First-principles data

r²SCAN+rVV10 gives Bi1 Mg1 Na1 in P4/nmm, #129 a unit cell volume of 170.6 Å³, a number of atoms in the cell of 6 and a volume per atom of 28.43 Å³.